Compound  Symmetry  Functional  Remark  Result
zinc phosphorus trisulfide  C2/c  r2SCAN+rVV10  -  total magnetic moment 0.00 μB per formula unit
Yb₂FeS₄  Fd3̄m  DFT-r2SCAN  -  magnetic moment per formula unit 6.00 μB
BaSrZrRuO6  Pmmm  DFT-PBEsol  doubtful; another spin order may be lower  net magnetic moment 1.04 μB per formula unit
CoRh  Pnma  DFT-r2SCAN  another spin order may be lower  net moment 2.93 μB/formula unit
Y₂Mg₃Pb₃  P6₃/mcm  DFT-r2SCAN  -  net moment 0.00 μB/formula unit
TiGeTe4  P2/m  r2SCAN+rVV10  -  total magnetic moment per formula unit 0.00 Bohr magnetons
Co2AsO6  P-31m  DFT-HSE06  another spin order may be lower  total moment μ_tot 1.00 μB per formula unit
Nd₃Cu₃Sb₄  I4̄3d  HSEsol  4f moments left out  magnetic moment per formula unit 0.00 μB
NiGaPb₂O₆  R3  PBEsol+SOC  another spin order may be lower  total spin moment 2.09 μB per formula unit
SrGe₂P₂  P4₂mc  DFT-r2SCAN  -  net magnetic moment 0.00 μB/formula unit
RhNi3  I4/mmm  vdW-DF2  -  magnetic moment 2.43 μB per formula unit
MnRh₃S₆  P2₁  r2SCAN+rVV10  the magnetic order is undecided  total magnetic moment 0.00 μB/formula unit
mercuric sulfate  Pmn2₁  DFT-r2SCAN  -  net moment 0.00 μB/formula unit
monoclinic lutetium nickelate  -  DFT-HSE06  -  total spin moment per formula unit 1.0 μB
Sc₅MgZn₆  Immm  DFT-r2SCAN  -  total spin moment 0.00 μB per formula unit
Mg₂BN₂H  Imm2  DFT-r2SCAN  -  magnetic moment per formula unit 0.00 μB